DFT results

- HNaO8P2Zn2 (P-1): r²SCAN electrons per atom (filled shells, O 2p) 5.1, band centre from the valence band top (filled shells, O 2p) -2.91 eV
- LaCo2SbAs (P4/nmm): r²SCAN electrons per atom (filled shells, As 4p) 3.5, band centre from the Fermi level (filled shells, As 4p) -3.94 eV
- AlNiTh (P-62m): r²SCAN electrons per atom (filled shells, Al 3p) 2.2, band centre from the Fermi level (filled shells, Al 3p) -2.60 eV
- TaMnIrPt (Pmmm): r²SCAN electrons per atom (filled shells, Ta 5d) 3.9, band centre from the Fermi level (filled shells, Ta 5d) -3.57 eV, electrons per atom (filled shells, Mn 3d) 5.7, band centre from the Fermi level (filled shells, Mn 3d) -2.67 eV, electrons per atom (filled shells, Ir 5d) 8.0, band centre from the Fermi level (filled shells, Ir 5d) -3.51 eV
- Ba2Pd4AgGe3 (P-4m2): r²SCAN electrons per atom (filled shells, Ge 4s) 1.6, band centre from the Fermi level (filled shells, Ge 4s) -8.52 eV, electrons per atom (filled shells, Ge 4p) 3.1, band centre from the Fermi level (filled shells, Ge 4p) -2.78 eV
- Mg3Pd3AgZn2 (P-62m): r²SCAN electrons per atom (filled shells, Pd 4d) 9.6, band centre from the Fermi level (filled shells, Pd 4d) -3.10 eV, electrons per atom (filled shells, Ag 4d) 9.9, band centre from the Fermi level (filled shells, Ag 4d) -5.77 eV, electrons per atom (filled shells, Zn 3d) 10, band centre from the Fermi level (filled shells, Zn 3d) -7.51 eV
- Al9LaY2 (R-3m): r²SCAN electrons per atom (filled shells, Al 3p) 2.1, band centre from the Fermi level (filled shells, Al 3p) -3.58 eV
- AsBSe4 (I-4): r²SCAN+rVV10 electrons per atom (filled shells, B 2p) 2.4, electrons per atom (filled shells, As 4s) 1.6, band centre from the valence band top (filled shells, As 4s) -12.47 eV, electrons per atom (filled shells, As 4p) 2.9, electrons per atom (filled shells, Se 4p) 4.2, band centre from the valence band top (filled shells, Se 4p) -2.78 eV
- AlGa6Zn (C2/m): r²SCAN electrons per atom (filled shells, Zn 3d) 9.9, band centre from the Fermi level (filled shells, Zn 3d) -7.84 eV, electrons per atom (filled shells, Ga 4s) 1.2, band centre from the Fermi level (filled shells, Ga 4s) -5.77 eV, electrons per atom (filled shells, Ga 4p) 2.0, band centre from the Fermi level (filled shells, Ga 4p) -3.77 eV
- Nb6PdRu (I4/mmm): r²SCAN electrons per atom (filled shells, Nb 4d) 4.2, band centre from the Fermi level (filled shells, Nb 4d) -2.21 eV, electrons per atom (filled shells, Ru 4d) 7.3, band centre from the Fermi level (filled shells, Ru 4d) -2.82 eV, electrons per atom (filled shells, Pd 4d) 9.1, band centre from the Fermi level (filled shells, Pd 4d) -4.15 eV
- As3La2MgRh4 (P-4m2): r²SCAN electrons per atom (filled shells, La 5d) 2.2, band centre from the Fermi level (filled shells, La 5d) -2.84 eV, electrons per atom (filled shells, La 4f) 0.2, band centre from the Fermi level (filled shells, La 4f) -1.95 eV, electrons per atom (filled shells, Rh 4d) 8.4, band centre from the Fermi level (filled shells, Rh 4d) -2.78 eV
- Cr2O12W3 (R-3): r²SCAN+U electrons per atom (filled shells, Cr 3d) 4.0, band centre from the valence band top (filled shells, Cr 3d) -2.13 eV, electrons per atom (filled shells, W 5d) 3.1, band centre from the valence band top (filled shells, W 5d) -4.46 eV, electrons per atom (filled shells, O 2p) 4.8, band centre from the valence band top (filled shells, O 2p) -3.07 eV
- CsDyI6Pb (P312): r²SCAN+rVV10 electrons per atom (filled shells, I 5p) 5.4, band centre from the valence band top (filled shells, I 5p) -1.27 eV
- Ir5Ti4V (Pmmm): r²SCAN electrons per atom (filled shells, Ti 3d) 2.8, band centre from the Fermi level (filled shells, Ti 3d) -2.90 eV, electrons per atom (filled shells, V 3d) 3.8, band centre from the Fermi level (filled shells, V 3d) -2.58 eV, electrons per atom (filled shells, Ir 5d) 7.9, band centre from the Fermi level (filled shells, Ir 5d) -3.73 eV
- InSbSe3 (Cmc21): r²SCAN+rVV10 electrons per atom (filled shells, Se 4p) 4.5, band centre from the valence band top (filled shells, Se 4p) -2.99 eV
- Dy4InRh (F-43m): r²SCAN electrons per atom (filled shells, In 5p) 2.4, band centre from the Fermi level (filled shells, In 5p) -2.18 eV
- ordered MgIn1.75Ga0.25 (P-1): r²SCAN electrons per atom (filled shells, In 5s) 1.3, band centre from the Fermi level (filled shells, In 5s) -5.08 eV, electrons per atom (filled shells, In 5p) 2.3, band centre from the Fermi level (filled shells, In 5p) -3.37 eV, electrons per atom (filled shells, Ga 4s) 1.5, band centre from the Fermi level (filled shells, Ga 4s) -5.20 eV
- C17H18OS2 (Iba2): r²SCAN+rVV10 electrons per atom (filled shells, S 3p) 4.0, band centre from the valence band top (filled shells, S 3p) -2.24 eV
- La2Mn12P7 (P-6): r²SCAN electrons per atom (filled shells, La 5d) 2.6, band centre from the Fermi level (filled shells, La 5d) -3.26 eV, electrons per atom (filled shells, La 4f) 0.2, band centre from the Fermi level (filled shells, La 4f) -2.24 eV, electrons per atom (filled shells, Mn 3d) 5.7, band centre from the Fermi level (filled shells, Mn 3d) -2.91 eV
- BaCa6Mg2 (P4/mmm): r²SCAN electrons per atom (filled shells, Ba 5p) 6.0, band centre from the Fermi level (filled shells, Ba 5p) -14.54 eV
- Au2BaBiSb (P21/m): r²SCAN+rVV10 electrons per atom (filled shells, Bi 6p) 3.9, band centre from the Fermi level (filled shells, Bi 6p) -2.95 eV, electrons per atom (filled shells, Sb 5s) 1.8, band centre from the Fermi level (filled shells, Sb 5s) -9.47 eV, electrons per atom (filled shells, Sb 5p) 3.8, band centre from the Fermi level (filled shells, Sb 5p) -3.40 eV
- B2Pt8Si (C2/m): r²SCAN electrons per atom (filled shells, Pt 5d) 8.9, band centre from the Fermi level (filled shells, Pt 5d) -3.72 eV, electrons per atom (filled shells, Si 3p) 2.7, band centre from the Fermi level (filled shells, Si 3p) -5.50 eV, electrons per atom (filled shells, B 2p) 2.5, band centre from the Fermi level (filled shells, B 2p) -5.67 eV
- CaFeMgNaO12Si4 (C2): r²SCAN+U electrons per atom (filled shells, Fe 3d) 5.6, band centre from the valence band top (filled shells, Fe 3d) -5.48 eV, electrons per atom (filled shells, Si 3p) 0.9, band centre from the valence band top (filled shells, Si 3p) -4.49 eV, electrons per atom (filled shells, O 2p) 5.2, band centre from the valence band top (filled shells, O 2p) -2.66 eV
- CaPd4Pt2 (I4/mmm): r²SCAN electrons per atom (filled shells, Pd 4d) 9.4, band centre from the Fermi level (filled shells, Pd 4d) -2.44 eV, electrons per atom (filled shells, Pt 5d) 9.0, band centre from the Fermi level (filled shells, Pt 5d) -3.18 eV
- AlAs2CuNa2 (Ibam): r²SCAN electrons per atom (filled shells, Cu 3d) 9.8, band centre from the valence band top (filled shells, Cu 3d) -2.56 eV, electrons per atom (filled shells, Al 3p) 2.0, electrons per atom (filled shells, As 4s) 1.6, band centre from the valence band top (filled shells, As 4s) -10.85 eV, electrons per atom (filled shells, As 4p) 4.3
- Ge3La2Rh4Si (P-4m2): r²SCAN electrons per atom (filled shells, La 5d) 2.1, band centre from the Fermi level (filled shells, La 5d) -2.73 eV, electrons per atom (filled shells, La 4f) 0.2, band centre from the Fermi level (filled shells, La 4f) -1.89 eV, electrons per atom (filled shells, Rh 4d) 8.3, band centre from the Fermi level (filled shells, Rh 4d) -2.81 eV
- GaGe4Pd3Sr2 (P-4m2): r²SCAN electrons per atom (filled shells, Pd 4d) 9.3, band centre from the Fermi level (filled shells, Pd 4d) -3.46 eV, electrons per atom (filled shells, Ga 4s) 1.1, band centre from the Fermi level (filled shells, Ga 4s) -6.80 eV, electrons per atom (filled shells, Ga 4p) 2.2, band centre from the Fermi level (filled shells, Ga 4p) -4.02 eV
- NbRhPt (Cmcm): r²SCAN electrons per atom (filled shells, Nb 4d) 4.1, band centre from the Fermi level (filled shells, Nb 4d) -3.15 eV, electrons per atom (filled shells, Rh 4d) 8.2, band centre from the Fermi level (filled shells, Rh 4d) -3.09 eV, electrons per atom (filled shells, Pt 5d) 8.8, band centre from the Fermi level (filled shells, Pt 5d) -4.08 eV
- CaIrO6Sr (P-31c): r²SCAN electrons per atom (filled shells, Ir 5d) 5.6, band centre from the Fermi level (filled shells, Ir 5d) -6.49 eV, electrons per atom (filled shells, O 2p) 4.9, band centre from the Fermi level (filled shells, O 2p) -2.61 eV
- Y3RhPt2ZnSn2 (Amm2): r²SCAN electrons per atom (filled shells, Y 4d) 2.1, band centre from the Fermi level (filled shells, Y 4d) -2.61 eV, electrons per atom (filled shells, Rh 4d) 8.5, band centre from the Fermi level (filled shells, Rh 4d) -2.41 eV, electrons per atom (filled shells, Pt 5d) 9.0, band centre from the Fermi level (filled shells, Pt 5d) -3.49 eV
- AgAuPd4 (Cmmm): r²SCAN electrons per atom (filled shells, Pd 4d) 9.4, band centre from the Fermi level (filled shells, Pd 4d) -2.16 eV, electrons per atom (filled shells, Ag 4d) 9.8, band centre from the Fermi level (filled shells, Ag 4d) -4.16 eV, electrons per atom (filled shells, Au 5d) 9.7, band centre from the Fermi level (filled shells, Au 5d) -3.95 eV
- Ba4HfMn3O12 (R-3m): r²SCAN+U electrons per atom (filled shells, O 2p) 5.1, band centre from the valence band top (filled shells, O 2p) -2.08 eV